Computed values

When monoclinic intermetallic YCuZn11 (C2/m) is calculated with r2SCAN, the L* is 82, the CIE a* is 1, the b* (CIELAB color) is -4 and the CIE 1976 a,b chroma is 4.
When hexagonal intermetallic YNiPt (P-62m) is calculated with r2SCAN, the L* is 80, the CIE a* is -1, the b* (CIELAB color) is 0.00 and the CIE 1976 a,b chroma is 1.
We ran r2SCAN on hexagonal Ti4GaSiC2 (P-6m2) and found that its L* is 75, its CIE a* is 0.00, its b* (CIELAB color) is 3 and its CIE 1976 a,b chroma is 3.
We ran r2SCAN on orthorhombic intermetallic W3Al (Cmmm) and found that its L* is 80, its CIE a* is -3, its b* (CIELAB color) is 3 and its CIE 1976 a,b chroma is 4.
When tetragonal intermetallic TiIrPtAl (I-4m2) is calculated with r2SCAN, the L* is 77, the CIE a* is 1, the b* (CIELAB color) is -3 and the CIE 1976 a,b chroma is 3.
We ran r2SCAN+rVV10 on tetragonal BiIn4Te3 (bismuth indium telluride) (I4/mmm) and found that its L* is 78, its CIE a* is -1, its b* (CIELAB color) is -7 and its CIE 1976 a,b chroma is 7.
We ran r2SCAN on tetragonal intermetallic Y5Zn2Sn (I4/mcm) and found that its L* is 70, its CIE a* is 8, its b* (CIELAB color) is 2 and its CIE 1976 a,b chroma is 8.
We ran r2SCAN on Zr2RhPd (Pmc21) and found that its L* is 77, its CIE a* is 0.00, its b* (CIELAB color) is 3 and its CIE 1976 a,b chroma is 3.
When rhombohedral intermetallic CaMg3Cu8 (R3m) is calculated with r2SCAN, the L* is 88, the CIE a* is -2, the b* (CIELAB color) is 12 and the CIE 1976 a,b chroma is 12.
We ran r2SCAN on orthorhombic intermetallic TbNiSn (Pnma) and found that its L* is 72, its CIE a* is 3, its b* (CIELAB color) is 0.00 and its CIE 1976 a,b chroma is 3.
We ran r2SCAN+rVV10 on orthorhombic intermetallic BaRhBi2 (Cmcm) and found that its L* is 74, its CIE a* is -1, its b* (CIELAB color) is 8 and its CIE 1976 a,b chroma is 8.
When tetragonal Sc2RuSnC (scandium ruthenium tin carbide) (P4/mmm) is calculated with r2SCAN, the L* is 72, the CIE a* is 2, the b* (CIELAB color) is -2 and the CIE 1976 a,b chroma is 3.